DFT results

At the r2SCAN+rVV10 level, Bi1 Se6 Si2 (No. 4) shows a volume of the conventional unit cell (Z = 8) of 2064 Å³.
According to r²SCAN, Co8 Ni4 Pd1 Pt1 (No. 6) has a unit-cell volume (14 atoms) of 161.2 Å³.
According to PET-MAD-S 1.6 (machine-learned potential), Pb3 Se4 Sn1 (No. 12) has a unit cell volume (Z = 2) of 465.4 Å³.
At the PET-OMat-S (machine-learned potential) level, Al5 Bi3 Ga2 P4 (No. 160) shows a cell volume V (hexagonal axes, Z = 3) of 1080 Å³ and a volume per atom of 25.71 Å³.
At the PBEsol+U level, Ga1 O4 Sc1 Zn1 (No. 160) shows a volume of the unit cell (hexagonal axes, 21 atoms) of 232.9 Å³.
According to MACE-MPA-0 (machine-learned potential), Co1 Ge2 Ir1 Si2 (No. 166) has a unit cell volume (hexagonal axes, 18 atoms) of 274.6 Å³.
According to PET-OMat-S+D3(BJ) (machine-learned potential), Ca1 Cl4 Mg1 (No. 10) has a unit-cell volume (6 atoms) of 149.0 Å³.
According to r²SCAN, B4 Mo1 Ta1 W2 (No. 25) has a cell volume V (8 atoms) of 84.32 Å³.
According to r2SCAN+rVV10, S3 Sn2 Te1 (No. 156) has a conventional cell volume of 151.8 Å³ and a number of atoms in the cell of 6.
At the GGA-PBEsol level, CuPtBiS3 (P212121) shows a volume of the unit cell (Z = 4) of 470.1 Å³.
At the vdW-DF-cx level, Ba1 Cu1 H3 (No. 221) shows a unit-cell volume (5 atoms) of 58.94 Å³.
At the r²SCAN level, K2NaAlF6 (Fm-3m) shows a unit cell volume (Z = 4) of 528.4 Å³.